PET-OMat-S (machine-learned potential) predicts that tetragonal MnPt7Si2 (space group I4/mmm) has a bulk modulus B0 of 199 GPa. GGA-PBEsol gives CsCl-type TiCo (ε_biax = +3% in the (110) plane) (remark: without LO-TO splitting) a highest Γ-point phonon frequency of 232 cm^-1. LDA predicts that monoclinic Ba2PbZr3O9 (space group C2) (ε_biax = +1.2% in the (100) plane) has a me* of 0.62 mₑ. HSE predicts that rhombohedral La6Al7(10-11) (space group R-3m) (thickness t = 9.9 Å) has a calculated E_gap of 0.00 eV. HSE predicts that triclinic CsReH2Cl8 (space group P-1) has a calculated direct band gap of 1.28 eV. r²SCAN predicts that monoclinic CrTi2S4 (space group C2/m) has a shortest Ti–S bond length of 2.42 Å and a shortest Cr–S bond length of 2.43 Å. r²SCAN+rVV10 predicts that monoclinic ZnAl2SnO5 (space group C2/m) has a mass per unit volume of 5.18 g/cm^3, a decomposition energy ΔEd (compound minus competing phases) of 127 meV per atom and an E_coh per atom of 5.48 eV per atom. r²SCAN predicts that C12H22N4O10 (space group P-1) has a r2SCAN band gap without spin-orbit coupling of 4.75 eV. r²SCAN+U gives NiFe2SiO6 (space group P-1) a decomposition energy ΔEd (compound minus competing phases) of 49 meV per atom. r²SCAN+rVV10, from the Fermi surface predicts that MgBi2 (space group Fd-3m) has a ⟨ωp⟩ of 6.38 eV. r²SCAN+U+rVV10 predicts that CsKMnCl4 (space group P21/m) has a cesium 5p occupation number per atom of 6.0, a mean energy of the filled cesium 5p states measured from the valence band edge of -6.78 eV, a potassium 3p occupation number per atom of 6.0, a mean energy of the filled potassium 3p states measured from the valence band edge of -12.23 eV, a manganese 3d occupation number per atom of 5.2 and a mean energy of the filled manganese 3d states measured from the valence band edge of -2.51 eV. r²SCAN+SOC gives p-type conduction in orthorhombic K2CuNbSe4 (space group Fddd) a S at carrier concentration 1e+18 cm⁻³ and T = 900 K of 782 uV/K, a S at carrier concentration 1e+19 cm⁻³ and T = 900 K of 584 uV/K, a S at carrier concentration 1e+20 cm⁻³ and T = 900 K of 386 uV/K and a S at carrier concentration 1e+21 cm⁻³ and T = 900 K of 192 uV/K. r²SCAN+D4 predicts that hexagonal CdGaBiSe (space group P-6m2) has a mass per unit volume of 6.63 g/cm^3, a decomposition energy ΔEd (compound minus competing phases) of 280 meV per atom and a density of states at the Fermi energy of 0.34 per eV per atom. r²SCAN+rVV10 predicts that C30H15IN9 (space group P1) has a mass per unit volume of 1.61 g/cm^3. r²SCAN+rVV10 predicts that monoclinic TlZnSbSe3 (space group P21/m) has a calculated minimum direct band gap with spin-orbit coupling of 1.01 eV. r²SCAN+rVV10 gives FrGeCl3 (space group R3m) (remark: without LO-TO splitting) a highest Γ-point phonon frequency of 236 cm^-1. HSE gives monoclinic NiPdTe3 (space group Pm) a calculated band gap including spin-orbit coupling of 0.00 eV. r²SCAN gives monoclinic Sc2Zr3NbN6 (space group C2/m) a bulk modulus B0 of 254 GPa. r²SCAN+rVV10 gives cubic CoIr2S4 (space group Fd-3m) a heat of formation of -0.50 eV per atom. r²SCAN gives orthorhombic Sc5Zr (space group Amm2) an elastic constant C11 of 110 GPa, an elastic constant C12 of 32.2 GPa, an elastic constant C13 of 32.7 GPa, an elastic constant C22 of 117 GPa, an elastic constant C23 of 42.5 GPa and an elastic constant C33 of 114 GPa. r²SCAN predicts that orthorhombic zinc indate (space group Pnma) has a shortest Zn–O bond length of 1.84 Å and a shortest In–O bond length of 2.15 Å. r²SCAN predicts that CeRuGeSi (space group P21/m) has a total magnetic moment per atom of 0.00 μB/atom. r²SCAN gives a Cu interstitial defect in amorphous O0.6364La0.1818Hf0.1818 (site average) (remark: the same calculation in HSE06 failed its lab check; a learned potential made the glass) a (2+/3+) triple donor level above the valence band of 0.28 eV, a (+/2+) double donor level above the valence band of 1.07 eV, a (0/+) donor level above the valence band of 3.86 eV, a (-/0) acceptor level above the valence band of 2.93 eV and a (-/+) transition level above the valence band of 3.39 eV. r²SCAN+rVV10 with HSE06 band edges gives CuAu(101) on Al2SiO5(101) (andalusite structure) an n-type Schottky barrier of 3.18 eV.